We ran DFT-r2SCAN on monoclinic Ba8PdAs2 [C2/m, monoclinic] and found that its magnetic polarization J is 0.030 T and its spin polarization at the Fermi level is 16 %.